[DFT (PBEsol)] TaTiGe2 (space group P2/m): unit cell volume (Z = 1) = 63.93 Å³
[PET-OMat-S (machine-learned potential)] MgTi5 (space group P-6m2): volume of the unit cell (Z = 1) = 108.4 Å³
[MACE-MPA-0 (machine-learned potential)] TiV2Ta3Ge3 (space group Amm2): conventional cell volume = 279.5 Å³, number of formula units Z = 2
[MACE-MPA-0 (machine-learned potential)] In2Au3P5 (space group R3m): unit cell volume (hexagonal axes, Z = 3) = 702.1 Å³, volume per atom = 23.40 Å³